RbKZrO3 in Cc was studied in r²SCAN+rVV10, where its total magnetic moment equals 0.00 μB/formula unit.

Within r²SCAN+U, Ag<sub>2</sub>CoScF<sub>7</sub> in Imma is found to have a total magnetic moment of 0.00 μB/formula unit.

Ba<sub>3</sub>OTe<sub>2</sub> in P4/nmm was studied in r²SCAN+rVV10, where its total magnetic moment equals 0.00 μB/formula unit.

Within r²SCAN, V<sub>3</sub>MoN<sub>4</sub> in Fmm2 is found to have a total magnetic moment of 0.00 μB/formula unit.